mixed-valence perovskite AuCsCl₃ / r2SCAN+rVV10 / volume of the unit cell 582.2 Å³ / number of atoms in the cell 20
Cd3InGa2P3Se3 in Cm / rMS-RPBEl / volume of the unit cell 614.3 Å³ / number of atoms in the cell 24